Simulation summary

r²SCAN run on Ce2AsON in I-4m2 finished: density = 6.96 g/cm³, energy above competing phases = 10 meV/atom, cohesive energy = 5.94 eV/atom